With HSE06, we obtain for the (001) surface of Cs2Li3I5 (C2/m) (ending in half a plane of I over I and Li, from the bulk band edges) a CBM depth below vacuum of 2.4 eV.
With r2SCAN, we obtain for Mg4MoPt15 (No. 123) a magnetization M of 0.0 Bohr magnetons per atom.
With r2SCAN, we obtain for RaAg2O4 (No. 88) a principal component of the electric field gradient at the silver site of 2.57 ×10²¹ V/m², a quadrupole asymmetry parameter for silver of 0.78, a principal component of the electric field gradient at the radium site of 9.93 ×10²¹ V/m², a quadrupole asymmetry parameter for radium of 0.00, a principal component of the electric field gradient at the oxygen site of -13.7 ×10²¹ V/m² and a quadrupole asymmetry parameter for oxygen of 0.81.
With r2SCAN, we obtain for the (110) facet of LaWB4 (No. 65) a γ_surf of 2.1 J m⁻².
With r2SCAN, we obtain for Ti3TaAl2 (No. 164) an E_f of -0.3 eV/atom.
With r2SCAN, we obtain for Sc3As2 (No. 62) a minimum Sc–As interatomic distance of 2.69 angstrom.
With r2SCAN, we obtain for Rh4ZnIn3 (No. 123) a N_4d(EF) of Rh in states/(eV·Rh atom) of 0.29, a N_3d(EF) of Zn in states/(eV·Zn atom) of 0.009, a N_5s(EF) of In in states/(eV·In atom) of 0.010 and a N_5p(EF) of In in states/(eV·In atom) of 0.11.
Calculations on MgPdGa6 (No. 12) with r2SCAN yield an Im ε_inter at ħω = 0.5 eV of 120, an Im ε_inter at ħω = 0.75 eV of 90, an Im ε_inter at ħω = 1 eV of 72, an Im ε_inter at ħω = 1.25 eV of 55, an Im ε_inter at ħω = 1.5 eV of 45 and an Im ε_inter at ħω = 2 eV of 29.
Calculations on Mn2IrO6 (No. 162) with r²SCAN+U yield a V/N of 10 Å³ per atom.
With r²SCAN+rVV10, we obtain for a P4/nmm HfSiS(001)/F-43m BeSe(110) junction (remark: this method failed a lab check: work of separation) an interface separation energy of 0.539 J m⁻².
With r²SCAN+rVV10 and r²SCAN, we obtain for SrBi4S7 (No. 8) a frequency of the most intense IR-active phonon of 164 cm⁻¹, an intensity of the strongest IR band of 1996 km/mol, an IR intensity summed over all modes of 9301 km/mol and a maximum polar LO phonon wavenumber of 297 cm⁻¹.
With HISS, we obtain for Mg4LaAl3 (P4/mmm) a computed E_gap of 0.0 eV.